First-principles data

crystal & symmetry & case & functional & remark & result \\
\hline
BClBrI & P21/m & -1% biaxial strain in the (010) plane & G0W0+BSE & - & binding energy of the first direct exciton 2.540 eV; E$_X$ (lowest bright state) 5.154 eV; 589 nm refractive index with excitonic contributions included 1.718 \\
T2-MgAl$_2$C$_2$ & - & aluminum-site vacancy, at the allowed chemical potentials that minimize its formation energy & r²SCAN with HSE06 band edges & - & formation energy (charge -1, Fermi level at VBM) 5.29 eV; formation energy (charge -2, Fermi level at VBM) 5.53 eV; formation energy (charge -3, Fermi level at VBM) 6.62 eV \\
Cl6 Mn1 Sr1 Tl1 & P$\bar{3}$ & - & r²SCAN+U+rVV10 & - & distance to the convex hull 83 meV per atom; density 3.68 g/cm³; SOC-corrected formation energy -1.726 eV atom⁻¹ \\
CeAg3Sb2 & P-3m1 & - & SevenNet-0 (machine-learned potential) & - & formation energy from the elements -0.3 eV atom⁻¹ \\
Bi2 F8 Ni1 & - & neutral bismuth-site vacancy in a sheet, 33 atoms/cell & PBEsol & - & computed widest gap in the density of states around E$_F$ 0.514 eV; computed gap between the highest occupied and lowest unoccupied levels 0.092 eV \\
B1 Pd2 Pt6 & Fm$\bar{3}$m & - & r2SCAN & - & CIE L* 86; a* value -1; b* coordinate in CIELAB colour space 7; CIELAB chroma C* 7 \\
YFeRhSi2 & I-4m2 & - & r2SCAN & - & bulk elastic modulus 134 GPa \\
La2 Na3 Se6 Y1 & C2/m & - & r²SCAN+rVV10 & - & energy spacing of the two uppermost valence bands 0.00 eV \\
Cd1 Cu2 Ge1 S1 Se3 & Cm & - & r²SCAN+rVV10 & - & computed E$_P$ at the smallest direct gap 1.62 eV \\
NaBa4Sb3O12 & Im-3m & Na vacancy & r²SCAN with HSE06 band edges & further charges may be stable & luminescence band width at 300 K for capture of an electron by the defect with charge 0 0.66 eV \\
Ag1 Ga1 Mg2 Te4 & I$\bar{4}$2m & silver on the magnesium site & r²SCAN+rVV10 with HSE06 band edges & - & ZPL energy for electron capture by the 0 charge state 1.61 eV; reorganisation energy λ for electron capture by a centre of charge 0 0.09 eV; luminescence peak if a centre of charge 0 captures an electron radiatively 1.52 eV; luminescence band width at 300 K for capture of an electron by the defect with charge 0 0.16 eV \\
As4 Cd1 Ge2 Zn1 (100) surface & I$\bar{4}$ & terminated by 2 As, with CdZnGe$_2$ beneath & r2SCAN & - & outward shift δz of outer As atoms with respect to mid-slab -0.03 Å \\